Calculated properties

Task: estimate the r²SCAN result for TiCoGe (P-62m).
Answer: net magnetisation per formula unit 0.00 μ_B

Task: estimate the r2SCAN+rVV10 result for AgIn2AsTe2 (I-4m2).
Answer: net magnetisation per formula unit 0.00 μ_B

Q: What does r2SCAN+SOC give for AgCuF$_{6}$ (#148)?
A: The net magnetisation per formula unit is 0.04 μ_B.

Q: What does HSE06 give for Fe$_{3}$Ga (#71)?
A: The net magnetisation per formula unit is 8.71 μ_B.

Q: What does r²SCAN give for CuCdO$_{2}$ (#88) (remark: the magnetic order is undecided)?
A: The net magnetisation per formula unit is 0.00 μ_B.

Q: What does r2SCAN+rVV10 give for NiSi5P4 (I-4)?
A: The net magnetisation per formula unit is 0.00 μ_B.

Q: What does r²SCAN give for Pt$_{2}$ZrIn (#225)?
A: The net magnetisation per formula unit is 0.00 μ_B.

Task: estimate the r2SCAN+U result for Mg$_{5}$Co$_{2}$O$_{8}$ (#71).
Answer: net magnetisation per formula unit 0.00 μ_B

Task: estimate the r²SCAN result for MoAg2 (Immm) (remark: doubtful; another spin order may be lower).
Answer: net magnetisation per formula unit 1.19 μ_B

Task: estimate the HSE06 result for MnGeSe$_{3}$ (#63) (remark: another spin order may be lower).
Answer: net magnetisation per formula unit 3.81 μ_B

Q: What does r²SCAN give for Fe$_{3}$Pt (#194)?
A: The net magnetisation per formula unit is 9.45 μ_B.

Q: What does LDA give for Pu$_{2}$Ni$_{2}$Sn (#127) (remark: not the ground state)?
A: The net magnetisation per formula unit is 10.00 μ_B.

Task: estimate the r²SCAN result for Mg2GeSiN4 (Pc).
Answer: net magnetisation per formula unit 0.00 μ_B

Task: estimate the r2SCANh result for pyrite-type RhSe$_{2}$.
Answer: net magnetisation per formula unit 1.0 μ_B

Task: estimate the PBE result for Co$_{3}$Cu$_{4}$Ga (#156) (remark: another spin order may be lower).
Answer: net magnetisation per formula unit 4.79 μ_B

Task: estimate the r2SCAN+U result for InWO$_{4}$ (#65) (remark: the magnetic order is undecided).
Answer: net magnetisation per formula unit 1.00 μ_B

Q: What does r²SCAN give for Li$_{3}$Ni$_{2}$In$_{3}$ (#160)?
A: The net magnetisation per formula unit is 0.00 μ_B.

Q: What does r²SCAN give for TiCrN$_{2}$ (#12) (remark: another spin order may be lower)?
A: The net magnetisation per formula unit is 2.03 μ_B.

Task: estimate the r²SCAN result for Ca$_{3}$HfSi$_{2}$O$_{9}$ (#14).
Answer: net magnetisation per formula unit 0.00 μ_B

Q: What does r2SCAN+rVV10 give for HgCdSnS$_{4}$ (#74)?
A: The net magnetisation per formula unit is 0.00 μ_B.

Q: What does r2SCAN+rVV10 give for Cs$_{5}$Fe$_{2}$O$_{6}$ (#12)?
A: The net magnetisation per formula unit is 0.00 μ_B.

Task: estimate the HSE06 result for Ra$_{3}$SnO$_{4}$(O$_{2}$) (#47).
Answer: net magnetisation per formula unit 0.00 μ_B

Task: estimate the r2SCAN+rVV10 result for 4H-NbSe$_{2}$ (remark: the magnetic order is undecided).
Answer: net magnetisation per formula unit 0.9 μ_B

Q: What does r²SCAN give for Pt$_{2}$Ga$_{3}$ (#164)?
A: The net magnetisation per formula unit is 0.00 μ_B.

Task: estimate the BLYP result for MnVCo6In4 (C2/m) (remark: another spin order may be lower).
Answer: net magnetisation per formula unit 6.26 μ_B

Task: estimate the r²SCAN result for LiNd$_{4}$Se$_{5}$ (#87) (remark: 4f moments left out).
Answer: net magnetisation per formula unit 0.00 μ_B

Q: What does r²SCAN give for SrCaP$_{2}$O$_{7}$ (#5)?
A: The net magnetisation per formula unit is 0.00 μ_B.

Task: estimate the r2SCAN+U result for MnVO$_{3}$ (#9).
Answer: net magnetisation per formula unit 0.00 μ_B

Q: What does r²SCAN give for Ba$_{6}$Pd$_{3}$O (#36)?
A: The net magnetisation per formula unit is 0.85 μ_B.

Q: What does r²SCAN give for Ba2ZnSi (P63/mmc)?
A: The net magnetisation per formula unit is 0.17 μ_B.

Task: estimate the AM05 result for Sc$_{5}$HfMn$_{4}$ (#123) (remark: another spin order may be lower).
Answer: net magnetisation per formula unit 11.79 μ_B

Task: estimate the r²SCAN result for Fe$_{3}$CoCuAl$_{5}$ (#6) (remark: the magnetic order is undecided).
Answer: net magnetisation per formula unit 0.53 μ_B